formula & symmetry & case & method & minimum optical phonon frequency ω$_{min}$ at the Γ point (imaginary modes negative) [cm^-1] \\
\hline
Mg$_3$Pb$_3$Se$_5$Te & P3m1 & on the lattice of Mg3Cd3Se5Te & PET-OMAD-S (machine-learned potential) & -31.55 \\
AsSeCl & P3m1 & +3% biaxial strain in the (0001) plane & r²SCAN+D3(BJ) & 70.04 \\